PET-OMat-S (machine-learned potential) gives K2In3 [I4/mmm] a cell volume V of 764.6 Å³ and a number of atoms in the cell of 20.

r²SCAN predicts that VFeCoBe [P4/nmm, #129] has a cell volume V of 80.48 Å³ and a number of formula units Z of 2.

r²SCAN+D3(BJ) gives MgV₄AlC₂ [P6̄m2, #187] a cell volume V (8 atoms) of 98.19 Å³.

PBEsol gives HgZn3S2Se2 [R3m] a cell volume V (hexagonal axes) of 533.0 Å³ and a number of formula units Z of 3.

r²SCAN+D3(BJ) gives LiCuCl₂ [R3̄m, #166] a cell volume V (hexagonal axes) of 194.2 Å³, a number of formula units Z of 3 and a volume per atom of 16.18 Å³.

PET-MAD-S 1.6 (machine-learned potential) gives TaNbC2 [P3m1] a cell volume V of 134.7 Å³ and a number of atoms in the cell of 12.

r²SCAN+rVV10 predicts that TlYSnBr₆ [P3̄1c, #163] has a cell volume V of 655.7 Å³ and a number of atoms in the cell of 18.

rVV10 predicts that InSbSe₃ [P3m1, #156] has a cell volume V of 138.5 Å³, a number of atoms in the cell of 5 and a volume per atom of 27.71 Å³.

BLYP gives Hg₂Zn₂S₃Se [P3m1, #156] a cell volume V of 207.4 Å³, a number of atoms in the cell of 8 and a volume per atom of 25.92 Å³.

PBEsol predicts that FeCoNi₄Zn₂C₂ [I4/mmm, #139] has a cell volume V of 203.6 Å³ and a number of formula units Z of 2.

TM predicts that khatyrkite (Al₂Cu) has a cell volume V of 171.0 Å³ and a number of atoms in the cell of 12.

HISS predicts that WRhCu₂ [P4/mmm, #123] (remark: doubtful: it relaxed to a cell whose proportions differ from the given one's by over 8%) has a cell volume V (Z = 1) of 53.59 Å³.

vdW-DF3-opt2 predicts that zinc-blende mercury telluride has a cell volume V (8 atoms) of 284.6 Å³ and a volume per atom of 35.57 Å³.

PBE+U predicts that Ni2Zn2OF6 [Fd-3m] has a cell volume V (88 atoms) of 999.7 Å³ and a volume per atom of 11.36 Å³.

r²SCAN gives Sr₂ZnNAs [P2₁/m, #11] a cell volume V of 227.2 Å³ and a number of atoms in the cell of 10.

r²SCAN predicts that CaLaRu₂Rh₂ [Imm2, #44] has a cell volume V of 220.3 Å³, a number of formula units Z of 2 and a volume per atom of 18.36 Å³.

r²SCAN gives palladium(II) fluoride [Immm, #71] a cell volume V of 529.2 Å³, a number of formula units Z of 12 and a volume per atom of 14.70 Å³.

r²SCAN predicts that Rh₂CoGa [P4/mmm, #123] has a cell volume V (4 atoms) of 53.12 Å³.

PBEsol gives Mg₂RhAl₃ [P6₃/mmc, #194] a cell volume V of 199.6 Å³ and a number of atoms in the cell of 12.

PBE gives LaNbO4 [Cmmm] a cell volume V of 179.6 Å³ and a number of atoms in the cell of 12.

PET-OMAD-S (machine-learned potential) predicts that Sc₆FeSb₂ [P6̄2m, #189] has a cell volume V (9 atoms) of 189.4 Å³.

r²SCAN gives BaCaLuHO₃ [Pnma, #62] a cell volume V of 425.3 Å³ and a number of atoms in the cell of 28.

HSE06 predicts that BaCa₃La₂Nb₂O₁₂ [Pm, #6] has a cell volume V of 293.4 Å³ and a number of formula units Z of 1.

PBEsol predicts that BaGa₅ [P6/mmm, #191] has a cell volume V (Z = 1) of 130.2 Å³.

PET-OMAD-S (machine-learned potential) predicts that Lu₂VPO₈ [I4̄m2, #119] has a cell volume V of 293.0 Å³ and a number of atoms in the cell of 24.

PBEsol gives Cd10SSe8Te [Cm] a cell volume V (40 atoms) of 1137 Å³.

MACE-MPA-0 (machine-learned potential) gives PtCdS₂ [P4/mmm, #123] a cell volume V (Z = 1) of 74.13 Å³.

PET-OMAD-S (machine-learned potential) predicts that Hf2NbN3 [I4/mmm] has a cell volume V (12 atoms) of 133.3 Å³.

PBEsol gives MgZn3O4 [Pm] a cell volume V of 94.85 Å³ and a number of atoms in the cell of 8.

PBE predicts that sodium bismuth sulfide [Fd3̄m, #227] has a cell volume V of 1560 Å³, a number of atoms in the cell of 64 and a volume per atom of 24.37 Å³.

r²SCAN predicts that NiPt₆Be [Fm3̄m, #225] has a cell volume V of 450.6 Å³ and a number of formula units Z of 4.

r²SCAN predicts that Zn2SnGeAs4 [I-4] has a cell volume V of 382.4 Å³ and a number of formula units Z of 2.